Within r2SCAN+U, Ac2MnScO6 (space group P4/mmm, no. 123) is found to have a ΔEf of -3.42 eV/atom.